Calculated properties

When antifluorite Rb2Se (space group Fm-3m) is calculated with DFT-HSE06, the computed smallest direct gap is 3.123 eV. We ran DFT-PBE on CrAsTe (space group P213, cubic) and found that its formation energy is -0.14 eV/atom.